Calculated properties

trigonal Ga5InAs6 (P3m1, #156) by PBEsol => conventional cell volume 286.4 Å³, number of atoms in the cell 12
tetragonal Ti2W2N3 (I4/mmm, #139) by PET-OMat-S (machine-learned potential) => conventional cell volume (Z = 2) 150.9 Å³, volume per atom 10.78 Å³
spinel nickel germanate by r2SCAN+U => conventional cell volume 559.4 Å³, number of atoms in the cell 56
orthorhombic Ag2GaAlS4 (Fmm2, #42) by PBE => conventional cell volume 702.4 Å³, number of formula units Z 4
TlGaBi2 (P4/mmm) by PBEsol => conventional cell volume 110.6 Å³, number of atoms in the cell 4
cubic MgLuYAl (F-43m, #216) by PBEsol => conventional cell volume (Z = 4) 372.2 Å³, volume per atom 23.26 Å³
VSTe (I212121) by LDA => conventional cell volume 283.4 Å³, number of atoms in the cell 12
hexagonal zirconium mononitride (P-62m, #189) by HSE06 => conventional cell volume 78.09 Å³, number of formula units Z 3
monoclinic Ca4Au2AsP (P2/m, #10) by r2SCAN+D3(BJ)-ATM => conventional cell volume 212.3 Å³, number of formula units Z 1, volume per atom 26.54 Å³
tetragonal Fe2CoNi (I4/mmm, #139) by PET-OMat-S (machine-learned potential) => conventional cell volume 90.60 Å³, number of formula units Z 2
hexagonal SrPtZn (P63/mmc, #194) by PBEsol => conventional cell volume (6 atoms) 136.4 Å³
tetragonal BeGaBS4 (I-4, #82) by HSEsol => conventional cell volume (Z = 2) 225.0 Å³
tetragonal CaRu2GeAs (I4mm, #107) by r2SCAN => conventional cell volume 179.7 Å³, number of atoms in the cell 10
fcc platinum by PBE => conventional cell volume (4 atoms) 62.76 Å³
monoclinic Cd2Zn2SSe3 (Pm, #6) by SevenNet-l3i5 (machine-learned potential) => conventional cell volume 207.0 Å³, number of formula units Z 1, volume per atom 25.88 Å³
zinc blende cobalt mononitride by rSCAN => conventional cell volume 75.33 Å³, number of formula units Z 4
ZnGa2 (Fm-3m) by PET-OMAD-S (machine-learned potential) => conventional cell volume 215.4 Å³, number of formula units Z 4
cubic LiPbCl3 (Ia-3, #206) by r2SCAN+rVV10 => conventional cell volume (160 atoms) 4019 Å³
BeZnGe2Sb4 (I-4) by r2SCAN => conventional cell volume 430.3 Å³, number of atoms in the cell 16
Rb2PtH6 (Fm-3m) by r2SCAN => conventional cell volume 615.2 Å³, number of atoms in the cell 36
rhombohedral Ag3Sc3TiTe8 (R-3m, #166) by r2SCAN+rVV10 => conventional cell volume (hexagonal axes, Z = 3) 1237 Å³
monoclinic Cu2ZnSiSe2Te2 (C2, #5) by LDA => conventional cell volume 366.5 Å³, number of atoms in the cell 16
triclinic BaSc2Sn3 (P-1, #2) by r2SCAN => conventional cell volume 1425 Å³, number of formula units Z 8, volume per atom 29.68 Å³
tetragonal DyCuNiGe2 (I-4m2, #119) by MACE-MPA-0 (machine-learned potential) => conventional cell volume 165.4 Å³, number of atoms in the cell 10